Task: estimate the r²SCAN+rVV10 result for Na2CdGeSe4 [I-4].
Answer: total magnetic moment per formula unit 0.00 μB

Task: estimate the DFT-r2SCAN result for Mn2AlHfSiN5 [P2_1].
Answer: total magnetic moment per formula unit 0.00 μB

Task: estimate the PBEsol0 result for Cu2SnGeO6 [R3] (remark: another spin order may be lower).
Answer: total magnetic moment per formula unit 2.0 μB

Q: What does DFT-r2SCAN give for Tl2CdF4 [Pnnm]?
A: The total magnetic moment per formula unit is 0.00 μB.

Q: What does r²SCAN+U+rVV10 give for Cs2VCl4 [I4/mmm]?
A: The total magnetic moment per formula unit is 0.00 μB.

Q: What does r²SCAN+rVV10 give for Rb2SnS3 [Cmc2_1]?
A: The total magnetic moment per formula unit is 0.00 μB.

Q: What does vdW-DF-C09 give for NiAgB2F8 [P-3m1] (remark: another spin order may be lower)?
A: The total magnetic moment per formula unit is 1.17 μB.

Q: What does DFT-r2SCAN give for kagome Fe3Sn2?
A: The total magnetic moment per formula unit is 7.33 μB.